First-principles data

- IrCu3 (space group #62): r2SCAN magnetic moment 0.00 μ_B/atom
- Zn2Fe3VO8 (space group #12): r²SCAN+U first moment of the normalized zinc partial phonon density of states 184 1/cm, first moment of the normalized iron partial phonon density of states 241 1/cm, first moment of the normalized vanadium partial phonon density of states 288 1/cm, first moment of the normalized oxygen partial phonon density of states 443 1/cm
- Zr3SnO (space group #221): HISS (remark: without LO-TO splitting) ω_max(Γ) 474 1/cm
- C6H8ClN3O2 (space group #14): HSE06 theoretical electronic band gap 3.36 eV